First-principles data

## tetragonal hafnium germanate [I4_1/a]
r²SCANh results
total magnetic moment per atom: 0.00 μB/atom

## rhombohedral Lu7U2N10 [R-3m]
DFT (r2SCAN) results
remark: the magnetic order is undecided
total magnetic moment per atom: 0.13 μB/atom

## rhombohedral TlNi2S3 [R-3m]
DFT (r2SCAN) results
total magnetic moment per atom: 0.00 μB/atom

## orthorhombic Y3Si2C2 [Cmmm]
DFT (r2SCAN) results
total magnetic moment per atom: 0.00 μB/atom

## Cs2TiO2F2 [Fmm2]
r²SCAN+rVV10 results
total magnetic moment per atom: 0.00 μB/atom

## orthorhombic Cs2Ni2CrS4 [Cmcm]
DFT-PBE results
total magnetic moment per atom: 0.00 μB/atom

## tetragonal Li2CaRh4Ge2 [I4/mmm]
DFT (r2SCAN) results
total magnetic moment per atom: 0.00 μB/atom

## trigonal barium cadmium niobate [P-3m1]
DFT (r2SCAN) results
total magnetic moment per atom: 0.00 μB/atom

## orthorhombic PtTiO4 [Imma]
DFT (r2SCAN) results
total magnetic moment per atom: 0.00 μB/atom

## MnRuF7 [P3m1]
r²SCAN+U results
total magnetic moment per atom: 0.22 μB/atom

## cubic ZrCoSb [F-43m], constrained to the TiCoSb lattice
revTPSS results
total magnetic moment per atom: 0.00 μB/atom

## Li3VO4 [Pmn21]
r²SCAN+D3 results
total magnetic moment per atom: 0.00 μB/atom

## tetragonal ordered NaIn0.5Al0.5Te2 [I-4]
DFT (r2SCAN) results
total magnetic moment per atom: 0.00 μB/atom

## CsMn2PO [Cmcm]
r²SCAN+rVV10 results
total magnetic moment per atom: 0.00 μB/atom

## ScHf2Si2 [P4/mbm]
DFT (r2SCAN) results
total magnetic moment per atom: 0.14 μB/atom

## chalcostibite CuSbS2 [Pnma]
DFT (r2SCAN) results
total magnetic moment per atom: 0.00 μB/atom

## B1 yttrium monotelluride
DFT (r2SCAN) results
total magnetic moment per atom: 0.00 μB/atom

## rhombohedral PaTaC2 [R-3m]
DFT (r2SCAN) results
total magnetic moment per atom: 0.00 μB/atom

## Mg3WO6 [R3]
r²SCAN+rVV10 results
total magnetic moment per atom: 0.00 μB/atom

## monoclinic LiY2CuSe4 [Pm]
hybrid DFT (HSE06) results
total magnetic moment per atom: 0.00 μB/atom

## MgCuZn [Imma]
DFT (r2SCAN) results
total magnetic moment per atom: 0.00 μB/atom

## rhombohedral La2CdSnO6 [R3]
DFT (r2SCAN) results
total magnetic moment per atom: 0.00 μB/atom

## YbAuIn [P-62m]
DFT (r2SCAN) results
total magnetic moment per atom: 0.00 μB/atom

## BiHgF3 [R3m]
optB86b-vdW results
total magnetic moment per atom: 0.00 μB/atom

## rhombohedral lithium hexafluorophosphate [R-3]
DFT (r2SCAN) results
total magnetic moment per atom: 0.00 μB/atom

## monoclinic Bi2Ge5S8 [Cm]
r²SCAN+rVV10 results
total magnetic moment per atom: 0.00 μB/atom

## trigonal Co2TeO6 [P312]
r²SCAN+U results
total magnetic moment per atom: 0.00 μB/atom

## monoclinic KNa2Nb2O2(PO4)3 [Cc]
DFT (r2SCAN) results
total magnetic moment per atom: 0.00 μB/atom

## Ti2Te2S [P-3m1]
rev-vdW-DF2 results
total magnetic moment per atom: 0.00 μB/atom

## CsPbBr3 [P4/mbm]
r²SCAN+rVV10 results
total magnetic moment per atom: 0.00 μB/atom

## hexagonal RbScCl3 [P6_3/mmc]
HSEsol results
total magnetic moment per atom: 0.00 μB/atom

## triclinic HgC2O2F3 [P-1]
r²SCAN+rVV10 results
total magnetic moment per atom: 0.00 μB/atom